## BaIrCuAl₅ (No. 44)
PBEsol+SOC results
total e–ph coupling constant: 0.30
share of the total EPC constant due to the three lowest-frequency phonon branches: 22 %
superconducting transition temperature: 0.00 K
superconducting Tc from anisotropic theory: 0.00 K
phonon-enhanced Sommerfeld coefficient: 7.3 mJ/(K² mol of formula units)
electronic density of states N(EF) for both spin directions: 0.30 per eV per atom

## Sc3Sb2Te (Immm)
DFT-r2SCAN results
total e–ph coupling constant: 0.20
share of the total EPC constant due to the three lowest-frequency phonon branches: 13 %
superconducting transition temperature: 0.00 K
superconducting Tc from anisotropic theory: 0.00 K
phonon-enhanced Sommerfeld coefficient: 6.3 mJ/(K² mol of formula units)
electronic density of states N(EF) for both spin directions: 0.37 per eV per atom